First-principles data

[PBEsol] ZrMg2O4 (space group C2/m, No. 12): frequency of the lowest Γ-point optical mode (negative values denote imaginary frequencies) = 151.7 cm^-1, mean electronic dielectric constant ε_∞ = 3.514, static refractive index n(0) averaged over directions = 1.875